Crystal, Symmetry, Theory, Unit cell volume (4 atoms) [Å³], Volume per atom [Å³]
tetragonal ZrAu, "P4/nmm, tetragonal", HSE, 79.34, 19.83